crystal	space group	theory	shear modulus [GPa]	Young's modulus [GPa]	Poisson ratio	density [g/cm³]	hydrostatic bulk modulus [GPa]	universal anisotropy index
Mg2ZnAl	Amm2	r²SCAN	28.2	72.4	0.29	3.14	54.3	0.76